First-principles data

According to HSE12+SOC, monoclinic Cs₂KRbPt₂C₄ [Cm] (remark: doubtful) has a mean electron mass of 0.41 m_e.